Calculated properties

Cd3SeTe2 (Immm) by DFT (r2SCAN) -> unit cell volume 318.3 Å³, number of atoms in the cell 12, volume per atom 26.52 Å³
CaCuSi (Imm2) by DFT (r2SCAN) -> unit-cell volume 656.3 Å³, number of atoms in the cell 36
MgHg2ZnS4 (R3m) by optB88-vdW -> unit cell volume (hexagonal axes) 575.7 Å³, number of formula units Z 3
PbF2 (lead(II) fluoride) (P212121) by DFT (PBEsol) -> volume of the conventional unit cell 212.5 Å³, number of atoms in the cell 12
Mg4W3O12(O2) (C2/c) by r2SCAN+U -> cell volume 939.1 Å³, number of atoms in the cell 84
Hf3NbTi2N6 (C2/m) by DFT (r2SCAN) -> conventional cell volume 258.9 Å³, number of formula units Z 2
Ba2Nb2O7 (Pnma) by r2SCAN+rVV10 -> cell volume V 640.2 Å³, number of formula units Z 4
Ca4Pt2FeNiN2 (I4/mmm) by DFT (PBEsol) -> unit cell volume 337.9 Å³, number of atoms in the cell 20
HgSnBiSb (I212121) by AM05 -> unit cell volume (16 atoms) 581.9 Å³, volume per atom 36.37 Å³
Ta5Mo (Cmmm) by PET-OMAD-S (machine-learned potential) -> cell volume (Z = 2) 206.6 Å³, volume per atom 17.21 Å³
ferruccite (NaBF4) (Cmcm) by DFT (r2SCAN) -> conventional cell volume (24 atoms) 278.6 Å³
CrRuFeGa (F-43m) by SCAN -> conventional cell volume 200.8 Å³, number of atoms in the cell 16